TiMoN (No. 129) | SG4 | unit cell volume: 69.55 Å³ | number of atoms in the cell: 6
molybdenum triboride (MoB3) (No. 166) | r2SCAN meta-GGA | unit cell volume (hexagonal axes): 219.4 Å³ | number of formula units Z: 6